{"compound": "Ba5Sb4", "space_group": "Cmce", "system": "hole carriers", "method": "HSE06 + SOC", "S at carrier concentration 1e+18 cm⁻³ and T = 900 K [μV/K]": 152, "S at carrier concentration 1e+19 cm⁻³ and T = 900 K [μV/K]": 316, "S at carrier concentration 1e+20 cm⁻³ and T = 900 K [μV/K]": 208, "S at carrier concentration 1e+21 cm⁻³ and T = 900 K [μV/K]": 38}
{"compound": "MnMgAc2O6", "space_group": "Fm-3m", "method": "r2SCAN+U", "ΔE_hull [meV atom⁻¹]": 0.0, "theoretical density [g/cm3]": 8.60, "SOC-corrected formation energy [eV per atom]": -3.202}
{"compound": "VHfBa2O6", "space_group": "I4/mmm", "method": "r2SCAN+U", "vibrational free energy F_vib at T = 50 K [meV atom⁻¹]": 56, "vibrational free energy F_vib at T = 100 K [meV atom⁻¹]": 54, "vibrational free energy F_vib at T = 200 K [meV atom⁻¹]": 43, "vibrational free energy F_vib at T = 298 K [meV atom⁻¹]": 23, "vibrational free energy F_vib at T = 600 K [meV atom⁻¹]": -75, "vibrational free energy F_vib at T = 1000 K [meV atom⁻¹]": -261}
{"compound": "Li6ZnO4", "space_group": "P42/nmc", "system": "at 300 K", "method": "r2SCAN", "median phonon MFP for thermal transport [nm]": 29, "median group velocity vg of the heat carriers [km/s]": 4.2, "median lifetime of heat-carrying phonons [ps]": 5.7}
{"compound": "Y3Mg3AgZn2", "space_group": "P-62m", "method": "r2SCAN", "shear modulus G [GPa]": 29.1, "E [GPa]": 75.1, "Poisson's ratio": 0.29, "theoretical density [g/cm3]": 4.65, "bulk modulus under hydrostatic loading [GPa]": 59.9, "AU": 2.4}
{"compound": "BaPuAs2O8", "space_group": "C2/m", "method": "r2SCAN", "ΔE_hull [meV atom⁻¹]": 20, "cohesive energy per atom [eV per atom]": 5.12, "theoretical density [g/cm3]": 5.52, "SOC-corrected formation energy [eV per atom]": -2.324}
{"compound": "ScCoSm2O6", "space_group": "P21/c", "system": "Sm vacancy (VSm)", "method": "r2SCAN with HSE06 band edges", "N_unpaired (excluding 4f, q = -1)": 0.00, "N_unpaired (excluding 4f, q = -2)": 1, "N_unpaired (excluding 4f, q = -3)": 0.00}
{"compound": "La3Rh6Sb2", "space_group": "Im-3m", "method": "r2SCAN", "⟨V_Bader⟩(La) [Å³]": 22.8, "⟨V_Bader⟩(Rh) [Å³]": 17.5, "⟨V_Bader⟩(Sb) [Å³]": 24.0}
{"compound": "Bi4Pt2Rh", "space_group": "C2/m", "method": "r2SCAN", "450 nm reflectance [%]": 57, "550 nm reflectance [%]": 60, "633 nm reflectance [%]": 62, "650 nm reflectance [%]": 63}
{"compound": "WCa2N3", "space_group": "P-1", "method": "r2SCAN + SOC", "valence-band spin splitting [meV]": 0.00, "k-linear spin-splitting coefficient of the valence band [eV Å]": 0.00, "magnitude of the conduction-band spin splitting [meV]": 0.00, "k-linear conduction-band spin-splitting coefficient [eV Å]": 0.00}
{"compound": "monoclinic zirconium oxide", "system": "oxygen divacancy (VO–VO)", "method": "PBE0", "E_bind ((V(O)-V(O)) (q = +4) formed from V(O) (q = +2) + V(O) (q = +2), > 0 is attractive) [eV]": -0.68, "E_bind ((V(O)-V(O)) (q = +3) formed from V(O) (q = +1) + V(O) (q = +2), > 0 is attractive) [eV]": -0.34, "E_bind ((V(O)-V(O)) (q = +2) formed from V(O) (q = +1) + V(O) (q = +1), > 0 is attractive) [eV]": -0.21, "E_bind ((V(O)-V(O)) (q = +1) formed from V(O) (q = 0) + V(O) (q = +1), > 0 is attractive) [eV]": 0.06, "E_bind ((V(O)-V(O)) (q = 0) formed from V(O) (q = 0) + V(O) (q = 0), > 0 is attractive) [eV]": 0.04, "E_bind ((V(O)-V(O)) (q = -1) formed from V(O) (q = -1) + V(O) (q = 0), > 0 is attractive) [eV]": 0.28}
{"compound": "a-Zr0.62Nb0.38Ox", "method": "r2SCAN", "remark": "a learned potential made the glass", "static relative permittivity": 21.974}